Calculated properties

[rVV10] V2Se in P4/nmm: V/N = 16.4 Å^3/atom
[r2SCAN on a learned potential's paths] TiMnRhSi in F-43m, interstitial Mn diffusion, path: the easiest: migration barrier Em = 0.63 eV
[LDA+U] Sr2NiPtO6 in P-3m1, on the lattice of Ba2NiPtO6: average electron effective mass = 1.39 m0
[r2SCAN with HSE06 band edges] Ba2CaTeO6 in Fm-3m, Te vacancy, in the growth that favours it most (remark: further charges may be stable): defect formation energy of the -2 charge state for EF at the valence band edge = 11.66 eV, defect formation energy of the -3 charge state for EF at the valence band edge = 15.05 eV, defect formation energy of the -4 charge state for EF at the valence band edge = 18.09 eV, defect formation energy of the -5 charge state for EF at the valence band edge = 21.12 eV, defect formation energy of the -6 charge state for EF at the valence band edge = 24.88 eV